Computed values

Crystal & Symmetry & Theory & Result \\
\hline
Cu$_6$InRh$_3$Sn$_2$ & C2/m & HSE06 hybrid DFT & unit cell volume (Z = 2) 345.4 Å³; volume per atom 14.39 Å³ \\
Mo4CoP & I422 & r2SCAN+SOC & volume of the conventional unit cell 166.0 Å³; number of atoms in the cell 12; volume per atom 13.83 Å³ \\
Li$_3$O$_4$Ta & C2/m & r2SCAN meta-GGA & volume of the unit cell 149.1 Å³; number of atoms in the cell 16 \\
MgCa3O4 & Cmmm & r2SCAN meta-GGA & unit cell volume 204.6 Å³; number of atoms in the cell 16 \\
InGeTe2 & R-3m & GGA-PBEsol & conventional cell volume (hexagonal axes, 12 atoms) 326.3 Å³ \\
O$_8$SiZr$_3$ & I$\bar{4}$2m & r2SCAN+rVV10 & unit cell volume 256.3 Å³; number of formula units Z 2; volume per atom 10.68 Å³ \\
Sr2PdAgN & P4/mmm & HSE06 hybrid DFT & unit cell volume (5 atoms) 113.2 Å³ \\
Al$_3$B$_2$Ga$_2$Sb$_7$ & R3m & r2SCAN meta-GGA & volume of the unit cell (hexagonal axes) 1096 Å³; number of formula units Z 3 \\
Lu2Y2ScGe3 & R-3m & r2SCAN meta-GGA & unit cell volume (hexagonal axes) 3344 Å³; number of atoms in the cell 144 \\
CaF$_8$Na$_2$Pu & I$\bar{4}$m2 & r2SCAN+U & cell volume V 321.4 Å³; number of atoms in the cell 24 \\
GeO$_8$SiSn$_2$ & Cmmm & rigid-ion Morse (force field) & unit cell volume 248.5 Å³; number of atoms in the cell 24 \\
C$_2$HN$_3$ & Cc & r2SCAN meta-GGA & cell volume V (Z = 4) 134.2 Å³; volume per atom 5.590 Å³ \\
Cr$_2$N & P$\bar{3}$1m & r2SCAN+D3 & volume of the unit cell (Z = 3) 91.08 Å³ \\
hcp Re & - & GGA-PBEsol & conventional cell volume 29.12 Å³; number of atoms in the cell 2 \\
CrN$_4$Nb$_2$W & Fmm2 & PET-OMat-S (machine-learned potential) & volume of the conventional unit cell (32 atoms) 326.4 Å³; volume per atom 10.20 Å³ \\
Cd6SeSTe4 & C222, no. 21 & PET-MAD-S 1.6+D3(BJ) (machine-learned potential) & unit cell volume (Z = 2) 762.3 Å³ \\
Cu$_2$GeMgSe$_4$ & I$\bar{4}$2m & N12 & cell volume 357.9 Å³; number of formula units Z 2 \\
AlCdGd$_3$S$_7$ & P6$_3$ & r2SCAN meta-GGA & unit-cell volume (Z = 2) 521.5 Å³ \\
InLuSe$_2$ & Cm & PET-OMAD-S (machine-learned potential) & cell volume V 209.0 Å³; number of atoms in the cell 8 \\
F$_6$NOP & R3 & rev-vdW-DF2 & conventional cell volume (hexagonal axes) 329.1 Å³; number of formula units Z 3; volume per atom 12.19 Å³ \\
Al$_6$As$_2$PSb$_3$ & Cm & GGA-PBE & cell volume 629.3 Å³; number of formula units Z 2; volume per atom 26.22 Å³ \\
Au$_4$Ba$_3$Ga$_4$ & Immm & r2SCAN meta-GGA & cell volume (Z = 2) 568.0 Å³ \\
AuLiSnZn & F$\bar{4}$3m & r2SCAN+D3(BJ) & cell volume (Z = 4) 272.6 Å³ \\
BaBrCuO$_2$Sr & R3m & MACE-MPA-0 (machine-learned potential) & unit cell volume (hexagonal axes) 449.6 Å³; number of formula units Z 3 \\
NaSb$_2$Te$_4$ & P3m1 & r2SCAN+rVV10 & cell volume (7 atoms) 231.8 Å³; volume per atom 33.12 Å³ \\
CoMn$_2$Pb & F$\bar{4}$3m & rSCAN & conventional cell volume (Z = 4) 250.0 Å³ \\
Cd$_2$Te$_7$Zn$_5$ & R3m & r2SCAN meta-GGA & volume of the conventional unit cell (hexagonal axes, 42 atoms) 1276 Å³ \\
BaCa$_2$CdS$_4$ & Cmcm & r2SCAN+rVV10 & cell volume (Z = 4) 807.7 Å³ \\
willemite-II N$_4$Si$_3$ & I$\bar{4}$3d & r2SCAN+rVV10 & unit-cell volume (28 atoms) 266.6 Å³ \\
AlGaIn2Sb4 & Pmm2, no. 25 & GGA-PBEsol & unit cell volume 253.3 Å³; number of formula units Z 1 \\
Sb$_2$Ta$_3$ & R$\bar{3}$m & r2SCAN+rVV10 & unit cell volume (hexagonal axes, Z = 6) 631.9 Å³ \\
diamond-cubic Ge & Fd-3m & GGA-PBE & unit cell volume (8 atoms) 193.3 Å³; volume per atom 24.16 Å³ \\